Q: What does r²SCAN give for a (010)-oriented HNiOCl surface (R3m) (6.5 Å thick layer)?
A: The surface ionization potential (IP) is 6.7 eV.

Q: What does r²SCAN give for Ba5Pt (Pmma)?
A: The computed energy gap including spin-orbit interaction is 0.00 eV.

Q: What does HSE06 give for Rb2Na2BaF7 (C2/m)?
A: The max abs(m) in F atomic spheres is 0.60 μ_B.

Q: What does DD-RSH-CAM give for a ruthenium-for-barium substitution in tetragonal BTO (P4mm) (remark: further charges may be stable; By its imaginary polar vibration the perfect crystal would distort at 0 K, and these numbers are for the undistorted form)?
A: The (4+/2+) charge transition level above the VBM is 1.20 eV, the (4+/2+) charge transition level below the CBM is 3.14 eV, the (2+/+) charge transition level above the VBM is 2.45 eV, the (2+/+) charge transition level below the CBM is 1.89 eV, the (+/0) charge transition level above the VBM is 2.80 eV and the (+/0) charge transition level below the CBM is 1.54 eV.

Task: estimate the r²SCAN+rVV10 result for Bi5Al3Cl12 (R-3c).
Answer: average electron effective mass 5.60 m0

Task: estimate the r²SCAN result for Ni4PtSn (P6/mmm).
Answer: nickel 3d density of states at the Fermi energy per eV per nickel atom 1.43, platinum 5d density of states at the Fermi energy per eV per platinum atom 0.49, tin 5s density of states at the Fermi energy per eV per tin atom 0.048 and tin 5p density of states at the Fermi energy per eV per tin atom 0.24

Q: What does r²SCAN give for a (112)-oriented V3W2Re2Os2Al surface (I4/mmm)?
A: The specific surface energy is 3.7 J/m2.

Task: estimate the r²SCAN result for YTa3C4 (Cmmm).
Answer: interband ε2 averaged over 800–2500 nm 19